r2SCAN run on tetragonal Au2LaSr [P4/mmm] finished: visible light transmission (VLT) through a 10 nm film = 54 %, energy width ΔE of the hyperbolic window = 0.00 eV, interband ε_2 averaged over 800–2500 nm = 17
r²SCAN+rVV10 run on monoclinic In3Se4 [C2/m] finished: visible light transmission (VLT) through a 10 nm film = 46 %, energy width ΔE of the hyperbolic window = 0.42 eV, interband ε_2 averaged over 800–2500 nm = 4.1